Computed values

Within r2SCAN+U, Cs3Na2Mn2F9 in I4/mmm is found to have a conventional cell volume (32 atoms) of 533.8 Å³.